DFT results

- Bi1 Cd1 F1 Sr1 (P4/nmm, tetragonal), +1% strain applied along the [110] axis: HSE mean strain normal to the load axis -0.367 %
- Br6 Ge1 Rb1 Sb1 (P312, trigonal), -1% strain applied along the [0001] axis: r²SCAN mean strain normal to the load axis 0.229 %
- In3AlP4 (R-3m), -3% uniaxial strain along [0001]: r²SCAN mean strain normal to the load axis 1.059 %
- Cu1 Ge1 Ni6 (P-6m2, hexagonal), +3% strain applied along the [1-100] axis: GGA-PBEsol mean strain normal to the load axis -0.961 %
- V5Mo3 (P4/mmm), -1.2% uniaxial strain along [001]: r²SCAN mean strain normal to the load axis 0.372 %
- B1 Ni2 Rh4 Ti2 (I4/mmm, tetragonal), +2% strain applied along the [110] axis: r²SCAN mean strain normal to the load axis -0.664 %
- 4H-zinc(II) sulfide (P63mc, hexagonal), +1% strain applied along the [0001] axis: HSE mean strain normal to the load axis 0.029 %
- Pt2 Se10 Sn2 Ta1 (P-3m1, trigonal), +1.6% strain applied along the [1-100] axis: r2SCAN+D3(BJ) mean strain normal to the load axis -0.562 %
- Hf2 Pt1 S5 Se1 (P3m1, trigonal), -1% strain applied along the [1-100] axis: r2SCAN+D3(BJ) mean strain normal to the load axis 0.236 %
- Ga3 La1 Ni1 (I4mm, tetragonal), -0.75% strain applied along the [001] axis: r²SCAN mean strain normal to the load axis 0.267 %